Al$_{4}$Ni$_{3}$ (Ia$\bar{3}$d) by r2SCAN -> volume of the unit cell (112 atoms) 1449 Å³
NiFe$_{4}$Hf (F$\bar{4}$3m) by PET-OMat-S (machine-learned potential) -> volume of the unit cell (Z = 4) 304.6 Å³
AlNaS$_{2}$ (I4$_{1}$/amd) by PBE+D3 -> unit-cell volume 289.0 Å³, number of formula units Z 4
ZnCdCs$_{2}$P$_{2}$ (P$\bar{6}$m2) by r2SCAN -> unit cell volume 184.9 Å³, number of formula units Z 1
NaCl-type SnSb by optB86b-vdW -> cell volume (Z = 4) 232.5 Å³, volume per atom 29.07 Å³
Li$_{2}$W$_{3}$ (I4/mmm) by PBEsol -> unit cell volume (10 atoms) 155.4 Å³, volume per atom 15.54 Å³
Li (I4/mmm) by PET-OMat-S (machine-learned potential) (remark: doubtful) -> unit cell volume (2 atoms) 40.19 Å³, volume per atom 20.09 Å³
NbTiN$_{2}$ (P4/mmm) by MACE-MPA-0 (machine-learned potential) -> unit-cell volume (Z = 1) 41.12 Å³